Calculated properties

## FeNb4C2 (Cmcm)
r²SCAN results
nearest neighbours (Nb–C): 2.18 Å
nearest neighbours (Nb–Fe): 2.50 Å

## H5As3O10 (triarsenic acid) (P-1)
r²SCAN+rVV10 results
nearest neighbours (H–O): 0.98 Å
nearest neighbours (As–O): 1.68 Å

## AlInPt6 (P4/mmm)
r²SCAN results
nearest neighbours (Pt–Al): 2.73 Å
nearest neighbours (Pt–Pt): 2.73 Å
nearest neighbours (Pt–In): 2.80 Å

## MnH10As4O16 (P-1)
r²SCAN+U+rVV10 results
nearest neighbours (H–O): 0.99 Å
nearest neighbours (As–O): 1.66 Å
nearest neighbours (Mn–O): 2.14 Å

## Al20Ti2La (Fd-3m)
r²SCAN results
nearest neighbours (Ti–Al): 2.60 Å
nearest neighbours (Al–Al): 2.73 Å
nearest neighbours (La–Al): 3.17 Å

## UK2Br6 (P-31m)
r²SCAN+rVV10 results
nearest neighbours (U–Br): 2.79 Å
nearest neighbours (K–Br): 3.26 Å

## TlMgBr3 (Pnma)
r²SCAN+rVV10 results
nearest neighbours (Mg–Br): 2.59 Å
nearest neighbours (Tl–Br): 3.31 Å

## BaAu4In3 (P4/mmm)
r²SCAN results
nearest neighbours (Au–In): 2.74 Å
nearest neighbours (Ba–Au): 3.57 Å

## Mg2SrNaF7 (Imma)
r²SCAN results
nearest neighbours (Mg–F): 1.99 Å
nearest neighbours (Na–F): 2.17 Å
nearest neighbours (Sr–F): 2.34 Å

## LaIrIn (Pnma)
r²SCAN results
nearest neighbours (Ir–In): 2.82 Å
nearest neighbours (La–Ir): 3.05 Å

## YSe2 (yttrium diselenide) (Immm)
r²SCAN+rVV10 results
nearest neighbours (Se–Se): 2.39 Å
nearest neighbours (Y–Se): 2.79 Å

## Ag3PF8 (C222)
r²SCAN+rVV10 results
nearest neighbours (P–F): 1.60 Å
nearest neighbours (Ag–F): 2.13 Å

## CrLaC2 (Amm2)
r²SCAN results
nearest neighbours (C–C): 1.43 Å
nearest neighbours (Cr–C): 2.01 Å
nearest neighbours (La–C): 2.74 Å

## GaCuPt2La (I-4m2)
r²SCAN results
nearest neighbours (Pt–Cu): 2.55 Å
nearest neighbours (Pt–Ga): 2.55 Å
nearest neighbours (La–Pt): 3.19 Å

## FrP15 (P-1)
r²SCAN+rVV10 results
nearest neighbours (P–P): 2.14 Å
nearest neighbours (Fr–P): 3.67 Å

## KTiF4 (Pnma)
r²SCAN+U results
nearest neighbours (Ti–F): 1.90 Å
nearest neighbours (K–F): 2.64 Å